## AsAu$_2$SbTe$_2$ [Cc], temperature: 300
r2SCAN+rVV10 results
lattice thermal conductivity along c at 300 K by the Boltzmann equation in r2SCAN: 3.20 W/(m K)

## GaGe$_2$SbTe$_6$ [R3], temperature: 300
r2SCAN+rVV10 results
lattice thermal conductivity along c at 300 K by the Boltzmann equation in r2SCAN: 0.67 W/(m K)

## GeO$_5$Y$_2$ [C2/c], temperature: 300
r²SCAN results
lattice thermal conductivity along c at 300 K by the Boltzmann equation in r2SCAN: 3.02 W/(m K)

## zincblende SZn [F-43m], temperature: 300, grain: 20
r²SCAN results
lattice thermal conductivity along c at 300 K by the Boltzmann equation in r2SCAN: 36.10 W/(m K)
measured: thermal conductivity = 27 W/(m K) (m-SZn grade)

## AlSe$_3$Y [P2$_1$/c], temperature: 300
r²SCAN results
lattice thermal conductivity along c at 300 K by the Boltzmann equation in r2SCAN: 0.91 W/(m K)

## Tl2Sn2TeS4 [C2/c], temperature: 300
r2SCAN+rVV10 results
lattice thermal conductivity along c at 300 K by the Boltzmann equation in r2SCAN: 0.62 W/(m K)

## ordered NaIn$_{0.5}$Al$_{0.5}$Sn$_2$ [Cc], temperature: 300
r2SCAN+rVV10 results
lattice thermal conductivity along c at 300 K by the Boltzmann equation in r2SCAN: 0.56 W/(m K)

## BiScTe3 [R3m]
r2SCAN+rVV10 results
lattice thermal conductivity along c at 300 K by the Boltzmann equation in r2SCAN: 0.97 W/(m K)
free path beyond which half of the heat is carried at 300 K by the Boltzmann equation in r2SCAN: 36.4 nm
share of the heat-carrying phonons' scattering that is by four-phonon collisions at 300 K by the Boltzmann equation in r2SCAN: 7.6 %

## Tl2Sn2S5 [C2/c], temperature: 300
r2SCAN+rVV10 results
lattice thermal conductivity along c at 300 K by the Boltzmann equation in r2SCAN: 0.87 W/(m K)

## ordered MgSe$_{0.5}$S$_{0.5}$ [P-4m2], temperature: 300
r²SCAN results
lattice thermal conductivity along c at 300 K by the Boltzmann equation in r2SCAN: 17.80 W/(m K)

## MgN$_2$Zr [P3m1], temperature: 300
r²SCAN results
lattice thermal conductivity along c at 300 K by the Boltzmann equation in r2SCAN: 17.22 W/(m K)

## Cd2TeS [I-42d], temperature: 300
r2SCAN+rVV10 results
lattice thermal conductivity along c at 300 K by the Boltzmann equation in r2SCAN: 3.81 W/(m K)